Simulation summary

At the r²SCAN level, TaNi2Pt (I4/mmm) shows a unit cell volume of 106.3 Å³ and a number of atoms in the cell of 8.
According to r2SCANh, MnCs₄F₆ (R-3c) has a unit cell volume (hexagonal axes, Z = 6) of 1502 Å³.
According to r²SCAN, HfAgBaNaS₄ (P-42₁m) has a unit cell volume (16 atoms) of 412.4 Å³ and a volume per atom of 25.77 Å³.
According to r2SCAN+rVV10, ZnS (P6₂22) has a unit cell volume of 105.3 Å³ and a number of atoms in the cell of 6.
According to GGA-PBE, Zn₃Ge₃P₄Cl₄ (Imm2) has a unit cell volume (Z = 2) of 630.5 Å³.
At the HSE level, RbCs₂SbF₆ (Fm-3m) shows a unit cell volume (40 atoms) of 937.3 Å³.
According to GGA-PBE, rocksalt LiBr has a unit cell volume (8 atoms) of 167.4 Å³ and a volume per atom of 20.92 Å³.
At the r²SCAN level, Al₃NiPtCu (P4mm) shows a unit cell volume of 78.17 Å³ and a number of formula units Z of 1.
According to r2SCAN+rVV10, Rb15LiAg8Tb8Cl48 (Fmm2) has a unit cell volume (320 atoms) of 9430 Å³.
According to r²SCAN, MoWV₂ (Fm-3m) has a unit cell volume of 229.6 Å³ and a number of formula units Z of 4.
According to MACE-MPA-0 (machine-learned potential), VGaS₄ (Cmmm) has a unit cell volume (12 atoms) of 227.5 Å³.
According to PET-OMat-S (machine-learned potential), Ni₃Sb (P6₃/mmc) has a unit cell volume of 103.1 Å³ and a number of formula units Z of 2.
At the r²SCAN level, Zn₃Li (P6/mmm) shows a unit cell volume (Z = 2) of 127.4 Å³.
At the r²SCAN level, Cu₃Nb₂ (Immm) shows a unit cell volume (Z = 2) of 141.8 Å³.
According to HSE, W₄Ta (R-3m) has a unit cell volume (hexagonal axes) of 242.4 Å³ and a number of atoms in the cell of 15.
At the PET-OMat-S (machine-learned potential) level, CuSbS₂ (P3m1) shows a unit cell volume (Z = 1) of 89.97 Å³ and a volume per atom of 22.49 Å³.
At the GGA-PBEsol level, GaAl₂SbAs₂ (P1) shows a unit cell volume of 296.0 Å³ and a number of atoms in the cell of 12.
According to GGA-PBE, K₂TeBr₃I₃ (R3m) has a unit cell volume (hexagonal axes) of 1159 Å³ and a number of formula units Z of 3.
According to HSEsol, SnInI₂Cl (Cm) has a unit cell volume (Z = 2) of 426.7 Å³ and a volume per atom of 42.67 Å³.
At the PET-OMat-S (machine-learned potential) level, Cu₃Pt₂Ag₃ (C2/m) shows a unit cell volume of 241.5 Å³, a number of formula units Z of 2 and a volume per atom of 15.09 Å³.
According to PET-OMAD-S (machine-learned potential), Hf₂CaSrN₄ (P4mm) has a unit cell volume of 127.1 Å³ and a number of atoms in the cell of 8.
At the r²SCAN level, Al₆C₃N₂ (R-3m) shows a unit cell volume (hexagonal axes) of 368.7 Å³ and a number of atoms in the cell of 33.
According to r²SCAN, A15 AuV₃ has a unit cell volume (Z = 2) of 116.6 Å³ and a volume per atom of 14.57 Å³.
According to r2SCAN+rVV10, Ge₅S₂Se₆Te₂ (P3m1) has a unit cell volume of 347.1 Å³ and a number of formula units Z of 1.
According to BLYP, perovskite TiYO₃ (Pnma) has a unit cell volume (Z = 4) of 240.8 Å³.
According to GGA-PBEsol, Hg₂Mg₂CsAs₃ (Pmmm) has a unit cell volume of 211.9 Å³ and a number of formula units Z of 1.
According to DFT-LDA, C₃Si₇ (Imm2) has a unit cell volume (Z = 2) of 275.9 Å³.
According to GGA-PBEsol, RhZr₃O (Cmcm) has a unit cell volume of 326.4 Å³ and a number of formula units Z of 4.
At the PBE+D3(BJ) level, Bi3SbS6 (R-3m) shows a unit cell volume (hexagonal axes, 60 atoms) of 1502 Å³ and a volume per atom of 25.04 Å³.
According to GFN1-xTB (tight binding), SnGe₂ (Cm) has a unit cell volume (24 atoms) of 644.9 Å³.
According to r²SCAN, Pb3ZrHf2O9 (Amm2) has a unit cell volume (Z = 2) of 430.5 Å³.
According to GGA-PBEsol, PdCuAgCo (P3m1) has a unit cell volume of 177.7 Å³ and a number of formula units Z of 3.